* H3NiPd11Tl4 (space group P4/mmm): r²SCAN cell volume V (19 atoms) 268.3 Å³
* Co6Zn2C (space group P4/mmm): SevenNet-0 (machine-learned potential) cell volume V (Z = 1) 98.63 Å³, volume per atom 10.96 Å³
* IrLaPSi (space group P4/nmm): HSE06 cell volume V (Z = 2) 158.2 Å³, volume per atom 19.77 Å³
* arsenopyrite-type AsFeTe: SevenNet-l3i5 (machine-learned potential) cell volume V (Z = 4) 220.2 Å³, volume per atom 18.35 Å³
* Cs2Te5 (space group C2/m): r²SCAN cell volume V 611.9 Å³, number of formula units Z 2
* HfPt2Se8Sn (space group P2/m): MACE-MPA-0+D3(BJ) (machine-learned potential) cell volume V (12 atoms) 275.3 Å³
* MnGa2Se4 (space group I-42m): PET-OMat-S (machine-learned potential) cell volume V 357.5 Å³, number of atoms in the cell 14
* pyrite-type PdSb2: LDA cell volume V 264.1 Å³, number of atoms in the cell 12, volume per atom 22.01 Å³
* GeSiW (space group C2/m): r²SCAN cell volume V (24 atoms) 341.9 Å³, volume per atom 14.25 Å³
* CoIn4Ir (space group I422): r²SCAN cell volume V (12 atoms) 242.8 Å³
* Au2CaS3SnTe (space group Cm): GGA-PBEsol cell volume V (Z = 2) 410.4 Å³
* ordered Zn0.25Cd0.75Se (space group I-42m): MACE-MPA-0+D3(BJ) (machine-learned potential) (remark: doubtful: it relaxed to a cell whose proportions differ from the given one's by over 8%) cell volume V (16 atoms) 409.3 Å³
* Sr3ZrSn2O9 (space group Cmmm): PW91 cell volume V (Z = 2) 428.5 Å³, volume per atom 14.28 Å³
* LiPd6Ti (space group Fm-3m): r²SCAN cell volume V (Z = 4) 465.6 Å³
* LiNbP2 (space group R-3m): GGA-PBEsol cell volume V (hexagonal axes, Z = 3) 195.2 Å³
* Hg3SeTe2 (space group Imm2): GGA-PBE cell volume V 417.2 Å³, number of formula units Z 2